compound, space group, method, remark, total spin moment per formula unit [μB]
calcite-type ScBO3, -, HSE06 hybrid DFT, -, 0.00
Fe3Cu5, Pmm2, PW91, another spin order may be lower, 7.90
HfCr2AlC2, P63/mmc, DFT (PBEsol), another spin order may be lower, 2.10
Hg7BeSe8, F-43m, r²SCAN+rVV10, -, 0.00
Rb2YInCl6, P21/c, HSE06+D3, -, 0.00
Rb2NaVO4, Cmc21, r2SCAN meta-GGA, -, 0.00
tetrataenite (NiFe), -, DFT (PBE), -, 3.25
CsPt2Ge2, I4/mmm, DFT (PBE), -, 0.00
K2Ag2US4, C2/m, r2SCAN meta-GGA, -, 2.00
12H-Na2Ba6Mn2Ru2O17, -, r²SCAN+U, -, 0.00
LuY(BO3)2, P21, DFT (PBE), -, 0.00
Mn2FeAl3, P4/mmm, r2SCAN meta-GGA, -, 0.07